Computed values

tetragonal BaCuFeCmO$_{5}$ (P4mm) by r2SCAN+U -> effective mass of conduction electrons within the a–b plane 0.72 m_0
1L-PdSe$_{2}$/In (001) interface by r2SCAN+rVV10 with HSE06 band edges (remark: the sheet didn't stay whole; this method failed a lab check: a barrier's change between two contacts, against spectra) -> electron Schottky barrier 0.635 eV, hole Schottky barrier 1.61 eV
Ga3AlN4 (Cm), Al vacancy, in the growth that favours it most by r2SCAN with HSE06 band edges -> formation energy at the VBM for charge state +3 5.26 eV, formation energy at the VBM for charge state +2 6.10 eV, formation energy at the VBM for charge state 0 7.17 eV, formation energy at the VBM for charge state -1 8.85 eV, formation energy at the VBM for charge state -2 10.82 eV, formation energy at the VBM for charge state -3 13.52 eV
orthorhombic TiIrP(210) slab (Pnma), P-terminated, with Ti beneath by r2SCAN -> specific surface energy 1.67 J/m^2